BaPd2Ag4 (I4/mmm), neutral Ag vacancy, 28-atom cell / r2SCAN+SOC / density of states within about 0.4 eV of the Fermi level 0.314 states/eV per atom
strontium calcium antimonide (Sr2Ca3Sb4) (#14) / r2SCAN+SOC (remark: The undoped crystal's own electrons and holes change the coefficient by 10 μV/K or more up to 10¹⁸ per cm³ at 300 K, up to 10²⁰ at 600 K and up to 10²⁰ at 900 K, and the second set's often at heavier doping and lower temperature too. Those values, of which some even have their sign reversed, hang on the gap, and on giving electrons and holes the same relaxation time. r2SCAN usually makes a gap too narrow. HSE06 gives these bands a gap of 0.52 eV) / undoped conductivity over relaxation time (third, 300 K) 0.019 ×10¹⁸ per Ω m s / undoped conductivity over relaxation time (third, 600 K) 0.64 ×10¹⁸ per Ω m s / undoped conductivity over relaxation time (third, 900 K) 2.2 ×10¹⁸ per Ω m s